Computed values

## Sc2(SeO3)2(SeO4) (space group P21/c, No. 14), gap: own, wavelength: 266, thickness: 500
r²SCAN with independent particles and r²SCANh's gap, at long wavelengths results
independent-particle refractive index in the long-wavelength limit: 1.82
independent-particle birefringence Δn in the long-wavelength limit: 0.135